Calculated properties

Crystal & Space group & Functional & Remark & Result \\
\hline
LaZrZn17 & R3m & r2SCAN & - & unit cell volume (hexagonal axes, Z = 3) 881.2 Å³ \\
Rh$_{20}$Ca$_{7}$B$_{14}$ & Fmmm & r2SCAN & - & unit cell volume 2158 Å³; number of atoms in the cell 164 \\
La4N2S3 & Pnnm & MACE-MPA-0+D3(BJ) (machine-learned potential) & doubtful: it relaxed to a cell whose proportions differ from the given one's by over 8% & unit cell volume (Z = 2) 406.6 Å³ \\
InCuTe$_{2}$ & R$\bar{3}$m & PBEsol & - & unit cell volume (hexagonal axes) 287.3 Å³; number of atoms in the cell 12; volume per atom 23.94 Å³ \\
AlZnCu$_{4}$ & P$\bar{1}$ & PBEsol & doubtful: it relaxed to a cell whose proportions differ from the given one's by over 8% & unit cell volume 73.36 Å³; number of formula units Z 1 \\
TiO2-II & Pbcn & PBEsol & - & unit cell volume (Z = 4) 122.0 Å³ \\
Y3Bi2Se & Immm & r2SCAN+rVV10 & - & unit cell volume (Z = 2) 343.8 Å³; volume per atom 28.65 Å³ \\
InRbPo & P2$_{1}$/m & PET-MAD-S 1.6 (machine-learned potential) & - & unit cell volume (Z = 2) 249.6 Å³ \\
MgScN & R-3m & r2SCAN & - & unit cell volume (hexagonal axes) 257.2 Å³; number of atoms in the cell 18; volume per atom 14.29 Å³ \\
ZnNb$_{2}$Cl$_{6}$ & C2/m & r2SCAN+D3(BJ) & - & unit cell volume (Z = 2) 370.4 Å³ \\
Ba2HfOS3 & Immm & WC & - & unit cell volume 331.5 Å³; number of atoms in the cell 14 \\
P$_{2}$Br$_{4}$ & P$\bar{1}$ & r2SCAN+rVV10 & - & unit cell volume (6 atoms) 183.3 Å³ \\
InRuZr$_{2}$ & P4/mmm & WC & - & unit cell volume 77.78 Å³; number of atoms in the cell 4 \\
RuCo$_{2}$Si & Fm$\bar{3}$m & LAK & doubtful & unit cell volume (16 atoms) 200.7 Å³ \\
Hf2Sn2S3Te5 & Pm & r2SCAN+D3(BJ) & - & unit cell volume 351.5 Å³; number of atoms in the cell 12 \\
RhMgN & P4/mmm & MS-PBEl & - & unit cell volume (Z = 1) 37.08 Å³; volume per atom 12.36 Å³ \\